Computed values

Pt2AgGa (P4/mmm); r2SCAN; lowest optical phonon at the zone centre (negative if imaginary): 64.98 cm⁻¹; mean linear thermal expansion coefficient at 300 K: 12.54 10⁻⁶/K; mean Grüneisen parameter at 300 K: 2.549; heat capacity at constant pressure at 300 K: 99.80 J/(mol K); entropy at 298.15 K: 160.56 J/(mol K)